Computed values

When Si4C3Ge in P-43m, #215 is calculated with MS2, the unit cell volume is 101.9 Å³ and the number of formula units Z is 1.